crystal  functional  calculated change of the functional's gap to the zinc-blende form [eV]  change of volume to the zinc-blende form [%]
B1 silver(I) bromide  the relaxation of a second structure type (r2SCAN)  0.24  25.8